Calculations on Ru7C [P21] with r2SCAN meta-GGA yield a magnetic moment of 0.00 Bohr magnetons per atom.

Calculations on Hf2Co6B [#225] with r2SCAN meta-GGA yield a magnetic moment of 0.32 Bohr magnetons per atom.

With r²SCAN+U, we obtain for FePtSbO6 [#163] a magnetic moment of 0.00 Bohr magnetons per atom.

Calculations on La4N3 [#166] with r²SCAN+rVV10 yield a magnetic moment of 0.07 Bohr magnetons per atom.

Calculations on CrPd2O6 [#12] (spins alternating (001) planes) with HSE06 hybrid DFT yield a magnetic moment of 0.00 Bohr magnetons per atom.

Calculations on La3YMg2 [#10] with r2SCAN meta-GGA yield a magnetic moment of 0.00 Bohr magnetons per atom.

Calculations on HfTi3N [Pmn21] with r²SCAN+rVV10 yield a magnetic moment of 0.00 Bohr magnetons per atom.

With r2SCAN meta-GGA, we obtain for V3PtB4 [Pmmm] a magnetic moment of 0.17 Bohr magnetons per atom.

Calculations on FeZn5 [Cm] with r2SCAN meta-GGA yield a magnetic moment of 0.39 Bohr magnetons per atom.

Calculations on CaCu4P2 [#166] with r2SCAN meta-GGA yield a magnetic moment of 0.00 Bohr magnetons per atom.

Calculations on La2Th [#191] with r²SCAN+rVV10 yield a magnetic moment of 0.00 Bohr magnetons per atom.

With r2SCAN meta-GGA, we obtain for Eu3Pd4P4 [Pmmm] a magnetic moment of 1.85 Bohr magnetons per atom.